First-principles data

1. CsIO3 (space group R3m): r²SCAN magnetic moment 0.00 μB per formula unit
2. CsNbMoO6 (space group P41): r²SCAN magnetic moment 0.00 μB per formula unit